Computed values

According to r2SCAN+rVV10, thallium silver telluride (Tl5Ag4Te4) (C2/m) has a V/N of 28.7 Å^3/atom.